Simulation summary

We ran GGA-PBEsol on monoclinic Ni5In in C2/m, No. 12 (remark: another spin order may be lower) and found that its magnetic moment is 1.08 μB per formula unit.

We ran r²SCAN on tetragonal CsZr2N3 in I4/mmm, No. 139 and found that its total spin moment per formula unit is 0.00 μB.

We ran r2SCAN+D4 on zinc-blende CdTe in F-43m and found that its net magnetic moment is 0.00 μB/formula unit.

When Pt3Ir2Co5 in P3m1 is calculated with GGA-PBEsol (remark: another spin order may be lower), the magnetic moment is 9.60 μB per formula unit.

When trigonal CaInTe2 in P-3m1, No. 164 is calculated with vdW-DF-cx, the total spin moment is 0.00 μB per formula unit.

When NiHg3In in R-3m is calculated with r²SCAN, the net moment is 0.00 μB per formula unit.

When montroydite (HgO) in Pnma is calculated with r2SCANh, the net moment per formula unit is 0.00 μB.

We ran r2SCAN+rVV10 on tetragonal In2TeO6 in P4_2/mnm, No. 136 and found that its net moment is 0.00 μB per formula unit.

When Hf2W3Zn in R-3m is calculated with r²SCAN, the net magnetic moment is 0.00 μB per formula unit.

We ran r²SCAN on Cu12Co2Te13 in P1 and found that its magnetic moment is 0.00 μB/formula unit.

We ran r²SCAN on orthorhombic Sr8Cu3In4N5 in Immm, No. 71 and found that its total spin moment per formula unit is 0.00 μB.

When tetragonal Ti4CoAg3 in P4/mmm, No. 123 is calculated with r²SCAN (remark: another spin order may be lower), the total spin moment is 4.31 μB per formula unit.